Computed values

Formula & Space group & Functional & Remark & Result \\
\hline
Fm-3m Na2O(111) on top of P-3m1 Pr2O3(0001) & - & r2SCAN+rVV10 with HSE06 band edges & 4f levels left out & valence band step from Pr2O3 to Na2O 0.518 eV; conduction band step from Pr2O3 to Na2O -1.09 eV \\
KSrMnCl6 & C2/c & r2SCAN+U+rVV10 & - & electron effective mass for density of states calculations 8.0 m_e; conduction-band effective DOS at 300 K 5.7e+20 cm^-3; gap to the next-higher conduction band in the same spin channel 0.00 eV; energy of the opposite-spin conduction band minimum above the CBM 2.68 eV; hole effective mass 21 m_e; mh* (DOS) 11 m_e \\